Li2SrTaNbSe7 (space group Cmmm) / PBE / volume of the conventional unit cell (Z = 4) 1137 Å³
α-CsSO2F (space group Pnma) / r²SCAN / volume of the conventional unit cell 422.0 Å³ / number of atoms in the cell 20 / volume per atom 21.10 Å³
AgBi2Sc3Se8 (space group R3m, No. 160) / r2SCAN+D3(BJ)-ATM+SOC / volume of the conventional unit cell (hexagonal axes) 1145 Å³ / number of formula units Z 3 / volume per atom 27.25 Å³
Al2CaZn2 (space group I4/mmm, No. 139) / WC / volume of the conventional unit cell 188.8 Å³ / number of formula units Z 2
GaInO3 (space group R3c, No. 161) / r²SCAN / volume of the conventional unit cell (hexagonal axes) 329.7 Å³ / number of atoms in the cell 30
Ga7Se10 (space group R32, No. 155) / r2SCAN+rVV10 / volume of the unit cell (hexagonal axes) 2556 Å³ / number of atoms in the cell 102
BIn3P4 (space group Pmm2, No. 25) / PET-OMAD-S (machine-learned potential) / unit-cell volume 169.6 Å³ / number of formula units Z 1 / volume per atom 21.20 Å³
AsHgInS (space group R3m, No. 160) / SOGGA / conventional cell volume (hexagonal axes) 319.5 Å³ / number of formula units Z 3
Cd5ZnS2Te4 (space group Cm) / r²SCAN / volume of the unit cell (24 atoms) 732.9 Å³ / volume per atom 30.54 Å³
Ag3Cu3SnGe (space group Pmm2) / PBE / unit cell volume (Z = 1) 131.3 Å³
BaO3Sb (space group P-1, No. 2) / vdW-DF2 / conventional cell volume 164.8 Å³ / number of formula units Z 2 / volume per atom 16.48 Å³
SrMnIrO6 (space group P-31c) / r²SCAN / conventional cell volume (18 atoms) 238.9 Å³